1. TiSn3S8 in P3m1: HSE06+D3(BJ) (remark: doubtful: it includes the strain energy of another functional's geometry) formation energy -0.81 eV/atom
2. rhenium/gallium antimonide (110) contact: r2SCAN meta-GGA interface energy 1.41 J/m²
3. BaIrCuZn in #160: r2SCAN meta-GGA states at the Fermi level per eV per atom of its element (Ba 5d) 0.46, states at the Fermi level per eV per atom of its element (Ir 5d) 0.67, states at the Fermi level per eV per atom of its element (Cu 3d) 0.15, states at the Fermi level per eV per atom of its element (Zn 3d) 0.022
4. Na2Si2Se5 in Cmcm: r²SCAN+rVV10 mean electron effective mass 0.81 m_e